[r²SCAN+U] monoclinic V₂F₇ (C2/c): distance to the next valence band of its spin = 0.00 eV
[r²SCAN+U+rVV10] triclinic FeCO₅ (P1): distance to the next valence band of its spin = 0.10 eV
[DFT-r2SCAN] monoclinic CsNpS₂O₈ (P2₁/c): distance to the next valence band of its spin = 0.00 eV, distance to the valence top of the other spin = 2.94 eV
[r²SCAN+U] monoclinic MnAcGeO₅ (C2/c): distance to the next valence band of its spin = 0.00 eV
[DFT-r2SCAN] triclinic AgCuSe₂O₈ (P1̄): distance to the next valence band of its spin = 0.02 eV
[r²SCAN+U] orthorhombic CoCaTe₂O₈ (Cmmm): distance to the next valence band of its spin = 0.20 eV
[DFT-r2SCAN] stannite Cu2MnSnSe4 (I-42m): distance to the next valence band of its spin = 0.01 eV
[r²SCAN+U] Sr2CoO4 (P21/c): distance to the next valence band of its spin = 0.00 eV
[r²SCAN+rVV10] CsUTe2 (P63/mmc): distance to the next valence band of its spin = 0.00 eV
[r²SCAN+U] monoclinic Fe₃O₂F₄ (Pm): distance to the next valence band of its spin = 0.06 eV, distance to the valence top of the other spin = 0.98 eV
[r²SCAN+U+rVV10] trigonal Fe₂AgKBr₈ (P3̄): distance to the next valence band of its spin = 0.00 eV
[DFT-r2SCAN] orthorhombic VLi₂TeO₆ (Pnn2): distance to the next valence band of its spin = 0.00 eV
[r²SCAN+U] NaCr(SO4)2 (C2/m): distance to the next valence band of its spin = 0.04 eV
[r²SCAN+rVV10] triclinic C₁₀H₁₁Cl₄CuN₃ (P1̄): distance to the next valence band of its spin = 0.20 eV
[r²SCAN+U] tetragonal Hf₂Fe₂Ca₃SiO₁₂ (I4₁/acd): distance to the next valence band of its spin = 0.00 eV
[r²SCAN+U] tetragonal IrCrGaO₆ (P4₂nm): distance to the next valence band of its spin = 0.07 eV